DFT results

formula, symmetry, method, remark, net moment [μB/formula unit]
AlGeScTi2, P4/nmm, PBE, -, 0.00
KFeW2O8, P-3m1, PBE+U, -, 0.00
Cr3Mn3Ge2, P-6m2, r2SCAN, doubtful; another spin order may be lower, 4.21
AsBaMoO6, P-31m, r2SCAN, another spin order may be lower, 1.00
Ti6Fe5In2, I4/mmm, r2SCAN, the magnetic order is undecided, 3.86
GdPd, Cmcm, r2SCAN+D4, -, 7.43
Co2MgTa, P4/mmm, HSE06, other calculations of this phase find no net moment, 1.96
Ag2Mn3O8V, R-3m, PBEsol, another spin order may be lower, 10.25
AuCaPb, Pnma, r2SCAN, -, 0.00
KBa2MgMn4As5, P4mm, r2SCAN+rVV10, -, 0.00
H6LiNa2V, P2_1/c, r2SCAN, -, 0.00
Co5W, Cmmm, HISS, doubtful: the cell isn't fully relaxed; another spin order may be lower, 9.24
MnO6Sr2Zr, Fm-3m, r2SCAN+U, -, 0.00
AlCrO3, R-3, HSE06, -, 0.00
MgMnO2, P3m1, PBE, not the ground state, 5.0
Ni4PdPt3, P4/mmm, r2SCAN, -, 5.03
BiCa2O4, Pbam, r2SCAN, -, 0.00
Au2CCoMg, P4/mmm, LDA+SOC, another spin order may be lower, 0.77
FeMo(SO4)3, R3, r2SCAN, -, 2.00
BaFe4GdO7, I-4, HSE06, another spin order may be lower, 24.00
CI2Y2, R-3m, rev-vdW-DF2, -, 0.00
O6Pa2Sr, Immm, r2SCAN, -, 0.00
ZrSe3, P21/m, rev-vdW-DF2, -, 0.00
Ni2O7PbSn2, I4/mmm, PBEsol+U, not the ground state, 4.00
CuSiZn, P6_3/mmc, r2SCAN, -, 0.00
Ga8Li3Sr, P6/mmm, r2SCAN, -, 0.00
C5Ga3Ti3, P6_3/mmc, r2SCAN, -, 0.00
Co4Mn2NbSn4, P4/mmm, r2SCAN, -, 0.00
Cs2Ba2SnTe, P21/m, r2SCAN, -, 0.00
Co4Pd3, C2/m, optB86b-vdW, another spin order may be lower, 7.94
Cs3CoI5, I4/mcm, PBE, -, 0.00
CuNi7, Fm-3m, r2SCAN, -, 4.38